Simulation summary

We ran r²SCAN on InSn5 (P-1) and found that its elastic stiffness constant C44 is 51.4 GPa, its elastic stiffness constant C55 is 18.6 GPa, its elastic stiffness constant C66 is 19.9 GPa, its elastic stiffness constant C14 is 25.5 GPa, its elastic stiffness constant C15 is 0.0 GPa and its elastic stiffness constant C16 is 0.5 GPa. We ran r²SCAN on LaScRh (P4/nmm) (remark: elastically unstable) and found that its elastic stiffness constant C11 is 89.2 GPa, its elastic stiffness constant C12 is 58.2 GPa, its elastic stiffness constant C13 is 64.2 GPa, its elastic stiffness constant C33 is 117 GPa, its elastic stiffness constant C44 is -10.0 GPa and its elastic stiffness constant C66 is 23.8 GPa. We ran r²SCAN on orthorhombic Sc4 Se2 Te1 (Cmcm) and found that its elastic stiffness constant C11 is 127 GPa, its elastic stiffness constant C12 is 58.3 GPa, its elastic stiffness constant C13 is 55.2 GPa, its elastic stiffness constant C22 is 109 GPa, its elastic stiffness constant C23 is 65.9 GPa and its elastic stiffness constant C33 is 118 GPa. When Ti2Se2S (R-3m) is calculated with r2SCAN+rVV10, the elastic stiffness constant C11 is 155 GPa, the elastic stiffness constant C12 is 35.4 GPa, the elastic stiffness constant C13 is 19.8 GPa, the elastic stiffness constant C33 is 58.5 GPa, the elastic stiffness constant C44 is 17.2 GPa and the elastic stiffness constant C14 is -6.4 GPa. We ran r2SCAN+rVV10 on monoclinic C11H9NO4 (P21) and found that its elastic stiffness constant C11 is 18.6 GPa, its elastic stiffness constant C12 is 13.4 GPa, its elastic stiffness constant C13 is 11.6 GPa, its elastic stiffness constant C22 is 18.7 GPa, its elastic stiffness constant C23 is 13.2 GPa and its elastic stiffness constant C33 is 17.8 GPa. When orthorhombic Au1 Pt3 Y4 (Pmm2) is calculated with r²SCAN, the elastic stiffness constant C44 is 44.3 GPa, the elastic stiffness constant C55 is 24.4 GPa and the elastic stiffness constant C66 is 42.9 GPa. We ran r2SCAN+U on triclinic As1 Mg1 Ni2 O6 (P1) and found that its elastic stiffness constant C44 is 86.6 GPa, its elastic stiffness constant C55 is 84.9 GPa, its elastic stiffness constant C66 is 104 GPa, its elastic stiffness constant C14 is -2.3 GPa, its elastic stiffness constant C15 is 10.9 GPa and its elastic stiffness constant C16 is 12.0 GPa. We ran r²SCAN on hexagonal Ca1 In2 Ni3 (P6/mmm) and found that its elastic stiffness constant C11 is 149 GPa, its elastic stiffness constant C12 is 50.2 GPa, its elastic stiffness constant C13 is 71.9 GPa, its elastic stiffness constant C33 is 224 GPa and its elastic stiffness constant C44 is 57.4 GPa. When Ba2NiFe10Sn2O22 (P-3m1) is calculated with r2SCAN+U, the elastic stiffness constant C11 is 287 GPa, the elastic stiffness constant C12 is 118 GPa, the elastic stiffness constant C13 is 87.6 GPa, the elastic stiffness constant C33 is 197 GPa, the elastic stiffness constant C44 is 53.7 GPa and the elastic stiffness constant C14 is -3.3 GPa. We ran r2SCAN+rVV10 on rhombohedral In3 P1 (R-3m) and found that its elastic stiffness constant C11 is 94.4 GPa, its elastic stiffness constant C12 is 25.9 GPa, its elastic stiffness constant C13 is 34.8 GPa, its elastic stiffness constant C33 is 93.1 GPa, its elastic stiffness constant C44 is 28.2 GPa and its elastic stiffness constant C14 is 11.2 GPa. We ran r2SCAN+U on La4Mo2O11 (P42/n) and found that its elastic stiffness constant C16 is 6.2 GPa. We ran r²SCAN on Sc3RuAl2 (P4/mmm) and found that its elastic stiffness constant C11 is 172 GPa, its elastic stiffness constant C12 is 70.2 GPa, its elastic stiffness constant C13 is 76.1 GPa, its elastic stiffness constant C33 is 128 GPa, its elastic stiffness constant C44 is 85.3 GPa and its elastic stiffness constant C66 is 87.6 GPa. When orthorhombic C1 Ca1 P1 Ru2 (Cmcm) is calculated with r²SCAN, the elastic stiffness constant C44 is 51.2 GPa, the elastic stiffness constant C55 is 81.4 GPa and the elastic stiffness constant C66 is 76.6 GPa. When monoclinic Al3 As1 Se3 (Cm) is calculated with r2SCAN+rVV10 and r2SCAN, the elastic stiffness constant C44 is 34.3 GPa, the elastic stiffness constant C55 is 24.6 GPa, the elastic stiffness constant C66 is 18.4 GPa, the elastic stiffness constant C15 is -1.2 GPa, the elastic stiffness constant C25 is 5.2 GPa and the elastic stiffness constant C35 is -12.6 GPa. We ran r²SCAN on Co4InGe6 (I-42m) and found that its elastic stiffness constant C11 is 243 GPa, its elastic stiffness constant C12 is 84.5 GPa, its elastic stiffness constant C13 is 84.0 GPa, its elastic stiffness constant C33 is 264 GPa, its elastic stiffness constant C44 is 78.5 GPa and its elastic stiffness constant C66 is 38.0 GPa. We ran r²SCAN on monoclinic Ca3 Ga7 Pd4 (C2/m) and found that its elastic stiffness constant C46 is -2.3 GPa. When cubic In1 Ni1 Pd1 Zn1 (F-43m) is calculated with r²SCAN, the elastic stiffness constant C11 is 151 GPa, the elastic stiffness constant C12 is 144 GPa and the elastic stiffness constant C44 is 58.4 GPa. When orthorhombic Te2 Zn1 Zr1 (Amm2) is calculated with r²SCAN, the elastic stiffness constant C44 is 47.6 GPa, the elastic stiffness constant C55 is 42.1 GPa and the elastic stiffness constant C66 is 68.7 GPa. We ran r2SCAN+rVV10 on monoclinic calcium selenite (P21/c) and found that its elastic stiffness constant C46 is -0.5 GPa. We ran r2SCAN+rVV10 on monoclinic Te1 Y2 (C2/m) and found that its elastic stiffness constant C11 is 88.7 GPa, its elastic stiffness constant C12 is 43.6 GPa, its elastic stiffness constant C13 is 50.6 GPa, its elastic stiffness constant C22 is 111 GPa, its elastic stiffness constant C23 is 25.5 GPa and its elastic stiffness constant C33 is 84.4 GPa. We ran r2SCAN+U on triclinic La11 O26 V4 (P-1) and found that its elastic stiffness constant C11 is 169 GPa, its elastic stiffness constant C12 is 74.1 GPa, its elastic stiffness constant C13 is 62.9 GPa, its elastic stiffness constant C22 is 154 GPa, its elastic stiffness constant C23 is 69.7 GPa and its elastic stiffness constant C33 is 127 GPa. When monoclinic Ga2 Pd8 Se1 (C2/m) is calculated with r²SCAN, the elastic stiffness constant C44 is 45.0 GPa, the elastic stiffness constant C55 is 27.9 GPa, the elastic stiffness constant C66 is 37.5 GPa, the elastic stiffness constant C15 is -13.8 GPa, the elastic stiffness constant C25 is 7.5 GPa and the elastic stiffness constant C35 is 5.7 GPa. We ran r²SCAN on La6Y5Sc (Immm) and found that its elastic stiffness constant C11 is 54.4 GPa, its elastic stiffness constant C12 is 28.4 GPa, its elastic stiffness constant C13 is 12.3 GPa, its elastic stiffness constant C22 is 41.5 GPa, its elastic stiffness constant C23 is 28.4 GPa and its elastic stiffness constant C33 is 55.5 GPa. We ran r2SCAN+rVV10 on monoclinic C3H4CdIN3S (P21/c) and found that its elastic stiffness constant C44 is 6.4 GPa, its elastic stiffness constant C55 is 4.2 GPa, its elastic stiffness constant C66 is 9.2 GPa, its elastic stiffness constant C15 is -1.9 GPa, its elastic stiffness constant C25 is 1.9 GPa and its elastic stiffness constant C35 is -0.3 GPa. We ran r2SCAN+rVV10 on triclinic C4H7K3O12P2 (P-1) and found that its elastic stiffness constant C11 is 27.6 GPa, its elastic stiffness constant C12 is 14.1 GPa, its elastic stiffness constant C13 is 13.8 GPa, its elastic stiffness constant C22 is 26.1 GPa, its elastic stiffness constant C23 is 17.8 GPa and its elastic stiffness constant C33 is 64.6 GPa. We ran r2SCAN+rVV10 on PbC12N4H10Cl2 (P-1) and found that its elastic stiffness constant C44 is 22.9 GPa, its elastic stiffness constant C55 is 3.7 GPa, its elastic stiffness constant C66 is 5.3 GPa, its elastic stiffness constant C14 is 2.1 GPa, its elastic stiffness constant C15 is -0.6 GPa and its elastic stiffness constant C16 is 1.2 GPa. We ran r²SCAN on YMgGa3 (Cmcm) and found that its elastic stiffness constant C44 is 52.1 GPa, its elastic stiffness constant C55 is 45.4 GPa and its elastic stiffness constant C66 is 31.2 GPa. When monoclinic C1 N2 Y6 (C2/m) is calculated with r2SCAN+rVV10, the elastic stiffness constant C46 is 25.4 GPa. When PdAsSe4 (P2/m) is calculated with r2SCAN+rVV10, the elastic stiffness constant C44 is 10.4 GPa, the elastic stiffness constant C55 is 12.6 GPa, the elastic stiffness constant C66 is 40.3 GPa, the elastic stiffness constant C15 is 2.4 GPa, the elastic stiffness constant C25 is -3.5 GPa and the elastic stiffness constant C35 is 0.4 GPa. When Sn4SeS3 (Pm) is calculated with r2SCAN+rVV10 and r2SCAN, the elastic stiffness constant C11 is 36.3 GPa, the elastic stiffness constant C12 is 33.5 GPa, the elastic stiffness constant C13 is 18.8 GPa, the elastic stiffness constant C22 is 82.6 GPa, the elastic stiffness constant C23 is 15.8 GPa and the elastic stiffness constant C33 is 53.9 GPa. When Ba2NiAs2 (C2/m) is calculated with r2SCAN+rVV10, the elastic stiffness constant C44 is 28.4 GPa, the elastic stiffness constant C55 is 34.7 GPa, the elastic stiffness constant C66 is 22.8 GPa and the elastic stiffness constant C35 is 0.0 GPa. We ran r2SCAN+rVV10 on triclinic C9H7BrCuN3O2 (P-1) and found that its elastic stiffness constant C24 is 7.0 GPa, its elastic stiffness constant C25 is -10.5 GPa, its elastic stiffness constant C26 is -7.8 GPa, its elastic stiffness constant C34 is 20.1 GPa, its elastic stiffness constant C35 is -26.7 GPa and its elastic stiffness constant C36 is -16.1 GPa.